DFT results

Q: What does DFT-r2SCAN give for ErP3O9 (Cc)?
A: The cell volume is 751.9 Å³ and the number of atoms in the cell is 52.

Task: estimate the MACE-MPA-0 (machine-learned potential) result for CaSnO₂ (R3m).
Answer: cell volume V (hexagonal axes, 12 atoms) 205.9 Å³